Simulation summary

cubic WPd12 in Im-3 by DFT (r2SCAN) => energy above hull 69 meV/atom, cohesive energy 4.40 eV/atom, states at Fermi level 0.76 per eV per atom, unenhanced Sommerfeld coefficient 23.3 mJ/(mol K²), density 12.04 g/cm³, formation energy with spin-orbit coupling -0.003 eV/atom
Ca5PtGa2 in I4/mcm by DFT (r2SCAN) => energy above hull 78 meV/atom, cohesive energy 3.25 eV/atom, states at Fermi level 0.67 per eV per atom, unenhanced Sommerfeld coefficient 12.64 mJ/(mol K²), density 4.07 g/cm³, formation energy with spin-orbit coupling -0.514 eV/atom
TiNi4Pt3 in I4/mmm by DFT (r2SCAN) => energy above hull 87 meV/atom, cohesive energy 5.42 eV/atom, states at Fermi level 0.64 per eV per atom, unenhanced Sommerfeld coefficient 12.08 mJ/(mol K²), density 14.03 g/cm³, formation energy with spin-orbit coupling -0.371 eV/atom
tetragonal Ta4Rh in I4/m by DFT (r2SCAN) => energy above hull 45 meV/atom, cohesive energy 7.70 eV/atom, states at Fermi level 0.64 per eV per atom, unenhanced Sommerfeld coefficient 7.60 mJ/(mol K²), density 16.08 g/cm³, formation energy with spin-orbit coupling -0.253 eV/atom
tetragonal Y2UAs3 in I4/mmm by DFT (r2SCAN) => energy above hull 11 meV/atom, cohesive energy 5.33 eV/atom, states at Fermi level 0.29 per eV per atom, unenhanced Sommerfeld coefficient 4.14 mJ/(mol K²), density 7.11 g/cm³, formation energy with spin-orbit coupling -1.608 eV/atom
monoclinic BaSr5Au3 in P2/m by DFT (r2SCAN) => energy above hull 3 meV/atom, cohesive energy 2.95 eV/atom, states at Fermi level 0.57 per eV per atom, unenhanced Sommerfeld coefficient 12.15 mJ/(mol K²), density 5.02 g/cm³, formation energy with spin-orbit coupling -0.583 eV/atom
Sc6Mg2CS in Fm-3m by DFT (r2SCAN) => energy above hull 2 meV/atom, cohesive energy 4.46 eV/atom, states at Fermi level 0.71 per eV per atom, unenhanced Sommerfeld coefficient 16.7 mJ/(mol K²), density 2.81 g/cm³
BaLaIn2Sn2 in P-3m1 by DFT (r2SCAN) => energy above hull 33 meV/atom, cohesive energy 3.58 eV/atom, states at Fermi level 0.38 per eV per atom, unenhanced Sommerfeld coefficient 5.40 mJ/(mol K²), density 6.21 g/cm³, formation energy with spin-orbit coupling -0.702 eV/atom
monoclinic La4RuPd in C2/c by DFT (r2SCAN) => energy above hull 37 meV/atom, cohesive energy 4.78 eV/atom, states at Fermi level 0.90 per eV per atom, unenhanced Sommerfeld coefficient 12.78 mJ/(mol K²), density 7.23 g/cm³
tetragonal Y2Pd4AuGe3 in P-4m2 by DFT (r2SCAN) => energy above hull 92 meV/atom, cohesive energy 4.71 eV/atom, states at Fermi level 0.63 per eV per atom, unenhanced Sommerfeld coefficient 14.9 mJ/(mol K²), density 9.11 g/cm³, formation energy with spin-orbit coupling -0.739 eV/atom
NbCo4Au in F-43m by DFT (r2SCAN) => energy above hull 22 meV/atom, cohesive energy 4.83 eV/atom, states at Fermi level 0.97 per eV per atom, unenhanced Sommerfeld coefficient 13.74 mJ/(mol K²), density 11.31 g/cm³, formation energy with spin-orbit coupling -0.054 eV/atom
γ′-Cu3Al by DFT (r2SCAN) => energy above hull 0.0 meV/atom, cohesive energy 4.02 eV/atom, states at Fermi level 0.32 per eV per atom, unenhanced Sommerfeld coefficient 3.00 mJ/(mol K²), density 7.50 g/cm³